Mg2InSbO6 (space group R3) / DFT-HSE06 / conventional cell volume (hexagonal axes, 30 atoms) 335.4 Å³